* TiTa2Nb2 in C2/m: PBEsol unit cell volume 173.7 Å³, number of formula units Z 2
* TaMo6 in I4/mmm: r2SCAN unit cell volume (Z = 2) 222.9 Å³
* Tl3B2Ta2NbO12 in Amm2: r2SCAN unit cell volume (Z = 2) 538.2 Å³
* thallium lead iodide in Pm-3m: PET-OMAD-S (machine-learned potential) unit cell volume (Z = 1) 235.1 Å³
* Sb2SSeTe in P21/m: rVV10 unit cell volume 298.7 Å³, number of atoms in the cell 10
* Ca3Si5 in P-62m: PBEsol unit cell volume 171.4 Å³, number of formula units Z 1
* ScPb2BiS6 in Fm-3m: PBEsol unit cell volume (40 atoms) 996.5 Å³
* PdMoTe4 in P2/m: r2SCAN+rVV10 unit cell volume 154.4 Å³, number of atoms in the cell 6
* MgMnTeSe in Pmm2: LDA unit cell volume (Z = 1) 109.0 Å³
* Zr3Au in Pm-3m: r2SCAN unit cell volume 83.56 Å³, number of atoms in the cell 4, volume per atom 20.89 Å³
* TaNb3As4 in C2: LDA unit cell volume 269.8 Å³, number of formula units Z 2
* HfMoSe3Te in P3m1: rev-vdW-DF2 unit cell volume 146.4 Å³, number of formula units Z 1, volume per atom 24.39 Å³
* NiNbGe2 in P4/nmm: PET-OMat-S (machine-learned potential) unit cell volume 121.1 Å³, number of atoms in the cell 8, volume per atom 15.13 Å³
* Sr3HfFeRuO9 in P3m1: PBEsol unit cell volume 180.4 Å³, number of formula units Z 1, volume per atom 12.03 Å³
* RaMnCl5 in Cc: r2SCAN+U+rVV10 unit cell volume 715.7 Å³, number of atoms in the cell 28, volume per atom 25.56 Å³
* W2MoReSe8 in Pm: r2SCAN+rVV10 unit cell volume 255.0 Å³, number of formula units Z 1
* LiLaOS in P4/nmm: r2SCAN unit cell volume (Z = 2) 141.1 Å³, volume per atom 17.64 Å³
* Ag5CuSb2 in Pmm2: LDA unit cell volume (8 atoms) 140.4 Å³
* Ti2Ta5Mo in I4/mmm: HSE06 unit cell volume (16 atoms) 277.1 Å³
* LiSbSe2 in P-3m1: r2SCAN+rVV10 unit cell volume (4 atoms) 92.00 Å³
* rutile germanium dioxide in P42/mnm: r2SCAN0 unit cell volume 54.30 Å³, number of formula units Z 2
* LaCo2Cu3 in P6/mmm: r2SCAN unit cell volume 89.58 Å³, number of formula units Z 1
* Pb2CdSSe2 in Imm2: PET-OMat-S (machine-learned potential) unit cell volume (12 atoms) 322.3 Å³
* Sr2SH2 in P-3m1: r2SCAN unit cell volume (5 atoms) 106.0 Å³